{"formula": "rhombohedral Na5InF8", "sg": "R-3m", "case": "initial space group C2/m", "xc": "sX-LDA", "onset of the high-absorption region (α ≥ 10/μm) [eV]": 8.673, "R at 589 nm [%]": 1.736, "n at 589 nm": 1.304, "Im(ñ) at 589 nm": 0.000, "n at 193 nm": 1.392, "Im(ñ) at 193 nm": 0.000}
{"formula": "CrPSe3S", "sg": "C2/m", "xc": "r2SCAN+rVV10", "C11 [GPa]": 110, "C12 [GPa]": 32.5, "C13 [GPa]": 13.5, "C22 [GPa]": 73.6, "C23 [GPa]": 11.3, "C33 [GPa]": 25.9}
{"formula": "tetragonal Ag3Zn2Al", "sg": "P4/mmm", "xc": "r2SCAN", "bare intraband plasma frequency ħω_p [eV]": 8.36, "lowest bare plasma energy over all polarisations [eV]": 7.99, "lowest plasmon excitation energy [eV]": 11.41, "localized surface plasmon resonance quality factor −ε1/ε2 at 633 nm": 0.35, "fraction of incident sunlight absorbed by an opaque specimen [%]": 25, "daylight transmission at 10 nm thickness [%]": 20}
{"formula": "monoclinic InAl2P3", "sg": "Cc", "case": "(101) facet, P termination above InAl2P, from the bulk band edges", "xc": "r2SCAN", "surface electron affinity [eV]": 3.81}
{"formula": "film of Pm-3m YPd3(110) on I-42d ZnSiAs2(101)", "xc": "r2SCAN+rVV10 with HSE06 band edges", "remark": "this method failed a lab check: a barrier's change between two metals on one substrate", "n-type barrier height [eV]": 1.05, "p-type barrier height [eV]": 0.644}
{"formula": "cubic YCu2Sn", "sg": "Fm-3m", "xc": "PET-MAD-S 1.6 (machine-learned potential)", "VRH shear modulus G [GPa]": 31.17, "VRH-averaged elastic modulus E [GPa]": 82.89, "C11 [GPa]": 125.0, "C12 [GPa]": 54.24, "C13 [GPa]": 63.55, "C33 [GPa]": 116.4}
{"formula": "Y2FeRuSi2", "sg": "P-4m2", "xc": "r2SCAN", "G [GPa]": 54.9, "E [GPa]": 140, "Poisson's ratio σ": 0.27, "mass density [g/cm³]": 5.83, "bulk modulus [GPa]": 101, "universal anisotropy index A^U": 0.87}
{"formula": "orthorhombic CaPt2Al5", "sg": "Immm", "xc": "r2SCAN", "CIE 1976 lightness": 80, "color coordinate a*": -1, "color parameter b*": 0.00, "C*": 1}
{"formula": "rhombohedral KNdS2", "sg": "R-3m", "case": "Pm substitutional on Nd (Pm_Nd)", "xc": "HSE06", "remark": "4f levels left out", "(0/2+) defect level above the top of the valence band [eV]": 0.04, "(0/2+) defect level below the bottom of the conduction band [eV]": 3.09}
{"formula": "hexagonal BaPtZn", "sg": "P-6m2", "xc": "PBEsol", "mean density of states in a window of roughly ±0.2 eV centred on EF [states/eV per atom]": 0.370, "mean Fermi velocity ⟨vF⟩ [10⁵ m/s]": 5.329, "VRH shear modulus G [GPa]": 20.21, "VRH-averaged elastic modulus E [GPa]": 54.52, "C11 [GPa]": 102.8, "C12 [GPa]": 72.22}
{"formula": "perovskite Ti3AlC", "xc": "PBEsol", "minimum optical phonon frequency ω_min at the Γ point (imaginary modes negative) [cm^-1]": 227.2}
{"formula": "pentahydrite (MgSO4·5H2O)", "case": "negative charge carriers (e⁻)", "xc": "HSE06 + SOC", "Seebeck coefficient α for a doping density of 1e+18/cm³ at 600 K [μV K⁻¹]": -498, "Seebeck coefficient α for a doping density of 1e+19/cm³ at 600 K [μV K⁻¹]": -302, "Seebeck coefficient α for a doping density of 1e+20/cm³ at 600 K [μV K⁻¹]": -128}
{"formula": "Rb2PbNp2Se6", "sg": "C2/m", "xc": "r2SCAN+rVV10", "net magnetic moment μ [μ_B/atom]": 0.00}
{"formula": "rhombohedral RbLi2PBr6", "sg": "R-3", "xc": "HSE06", "calculated bandgap [eV]": 3.63}
{"formula": "hexagonal PrOs2", "sg": "P6_3/mmc", "xc": "r2SCAN", "Pr 5d partial density of states at the Fermi level per eV per Pr atom": 0.38, "Os 5d partial density of states at the Fermi level per eV per Os atom": 1.16}
{"formula": "monoclinic CaPb2O2Cl2", "sg": "C2/m", "case": "free-standing 2D crystal, 1 layer thick", "xc": "vdW-DF3-opt2", "surface electron affinity [eV]": 3.25}
{"formula": "orthorhombic Cs2ZnS2", "sg": "Ibam", "xc": "r2SCAN+rVV10", "calculated min. direct gap [eV]": 3.33}
{"formula": "monoclinic Pb2V3O9", "sg": "Cc", "xc": "r2SCAN+U", "energy offset ΔE to the next same-spin valence band [eV]": 0.00}
{"formula": "monoclinic Ba2ZnF8", "sg": "C2/m", "xc": "r2SCAN", "net magnetic moment μ [μ_B/atom]": 0.00}
{"formula": "trigonal CsLuCr2O8", "sg": "P-3m1", "xc": "r2SCAN", "Cs 5p orbital occupancy per atom": 6.0, "cesium 5p band centre (filled states only, valence band top at zero) [eV]": -5.48, "Lu 5d orbital occupancy per atom": 1.1, "lutetium 5d band centre (filled states only, valence band top at zero) [eV]": -2.75, "Lu 4f orbital occupancy per atom": 14, "lutetium 4f band centre (filled states only, valence band top at zero) [eV]": -1.46}
{"formula": "rhombohedral CsNbBr3Cl3", "sg": "R3m", "xc": "r2SCAN+rVV10", "electric field gradient Vzz at Cl [×10²¹ V/m²]": 7.67, "η of the EFG at Cl": 0.35, "magnitude of CQ(Cl) [MHz]": 15.2, "highest ν_NQR(Cl) [MHz]": 7.73}
{"formula": "ZnV2O6", "sg": "P-1", "xc": "r2SCAN", "highest phonon frequency ω_max [cm^-1]": 1043, "frequency of the highest longitudinal optical (LO) mode at the Γ point [cm^-1]": 1043, "average phonon frequency [cm^-1]": 401, "TD derived from the average phonon frequency [K]": 770, "widest gap in the phonon density of states [cm^-1]": 40, "ZPE [meV/atom]": 74.6}
{"formula": "monoclinic SbAsTe3", "sg": "C2/m", "xc": "r2SCAN+rVV10", "atomic volume [Å³/atom]": 31.4}
{"formula": "hexagonal La2CuAgGe2", "sg": "P-6m2", "xc": "PBEsol", "C33 [GPa]": 100.9, "C44 [GPa]": 47.72, "intraband plasma frequency ωp (isotropic average) [eV]": 2.131, "in-plane Drude plasma frequency [eV]": 2.472, "bare c-axis plasma frequency ωp,c [eV]": 1.188, "direction-averaged ρλ [10⁻¹⁶ Ω m²]": 52.47}
{"formula": "cubic GeTe", "observed": "GeTe (R3m): formation enthalpy -32.64 kJ/mol (298 K)", "xc": "HSE06+D3", "formation energy from the elements [eV atom⁻¹]": -0.07}
{"formula": "monoclinic Ba2Zn2(PO4)2(TeO3)", "sg": "P2_1/c", "xc": "r2SCAN", "average longitudinal optical (LO) phonon energy [meV]": 42}
{"formula": "rhombohedral CaMg2Cu2Ge2", "sg": "R-3m", "xc": "r2SCAN", "G [GPa]": 47.1, "E [GPa]": 114, "Poisson's ratio σ": 0.21, "mass density [g/cm³]": 4.62, "bulk modulus [GPa]": 63.0, "universal anisotropy index A^U": 0.58}
{"formula": "HfS3/HfSeS bilayer", "xc": "r2SCAN+rVV10", "Eb [meV/Å^2]": 15.1, "interfacial distance [Å]": 3.36, "interface dipole (ID) [eV]": -0.0750}
{"formula": "ScMgPdPt", "sg": "F-43m", "xc": "r2SCAN", "G [GPa]": 32.7, "E [GPa]": 90.3, "Poisson's ratio σ": 0.38, "mass density [g/cm³]": 9.22, "bulk modulus [GPa]": 127, "universal anisotropy index A^U": 2.3}
{"formula": "P63/mmc AuSn(10-10) on F-43m VFeSb(100)", "xc": "r2SCAN+rVV10 with HSE06 band edges", "remark": "this method failed a lab check: a barrier's change between two metals on one substrate", "n-type barrier height [eV]": 0.64, "p-type barrier height [eV]": 0.81}
{"formula": "orthorhombic CsAgTe", "sg": "Pmma", "case": "(010) facet", "xc": "r2SCAN+rVV10", "E_surf [J/m²]": 0.30}
{"formula": "monoclinic Ga2S3", "sg": "P2_1/c", "xc": "r2SCAN", "Bader volume averaged over Ga sites [Å^3]": 12.9, "Bader volume averaged over S sites [Å^3]": 30.4}